Within PET-OMat-S (machine-learned potential), monoclinic Zn2Si2P3As in C2 is found to have a cell volume of 320.0 Å³, a number of formula units Z of 2 and a volume per atom of 20.00 Å³.